Q: What does r2SCAN give for B12 S1 Se1 Zr8 (P$\bar{6}$m2)?
A: The total magnetic moment is 0.00 μB/formula unit.

Q: What does r2SCAN+rVV10 give for Hf1 S3 Tl2 (P2$_1$/m)?
A: The magnetic moment is 0.00 μB per formula unit.

Q: What does HSE06 give for Cr2 O4 Sr1 (Pmmn)?
A: The total magnetic moment is 0.00 μB/formula unit.

Q: What does r2SCAN give for FeCo2Al3 (P4/mmm)?
A: The total magnetic moment per formula unit is 0.00 μB.

Task: estimate the r2SCAN result for C4 Th1 (P$\bar{3}$m1).
Answer: magnetic moment 0.00 μB/formula unit

Q: What does r2SCAN give for Co1 Cu3 (R$\bar{3}$m) (remark: other calculations of this phase find no net moment)?
A: The magnetic moment is 1.87 μB/formula unit.

Task: estimate the r2SCAN+U result for FeVO4 (P21).
Answer: net moment 0.00 μB/formula unit

Task: estimate the r2SCAN result for Co1 Ge1 Rh1 Ti1 (R3m).
Answer: total magnetic moment 0.00 μB/formula unit

Q: What does PBE give for MgNi7H4 (I4/mmm)?
A: The total magnetic moment is 0.00 μB/formula unit.

Q: What does r2SCAN give for YbRu2Si2 (I4/mmm)?
A: The magnetic moment is 0.00 μB per formula unit.

Q: What does revTPSS give for Cu1 F4 In1 (R$\bar{3}$m)?
A: The magnetic moment is 0.16 μB per formula unit.

Task: estimate the rev-vdW-DF2 result for Ag1 As4 Br1 O6 (R3m).
Answer: total spin moment per formula unit 0.00 μB